| crystal | space group | system | method | band gap of the HSE06 run from which G0W0 starts [eV] |
|---|---|---|---|---|
| Ag3Mn2F7 | Cm | start: HSE06 | DFT (HSE06) | 2.20 |
| AgCoF3 | R-3c | start: HSE06 | DFT (HSE06) | 3.00 |
| ZnNi$_{2}$O$_{3}$ (zinc nickel oxide) | P$\bar{3}$m1, trigonal | start: HSE06 | DFT (HSE06) | 3.69 |
| ilmenite CoMnO$_{3}$ | - | start: HSE06 | DFT (HSE06) | 2.36 |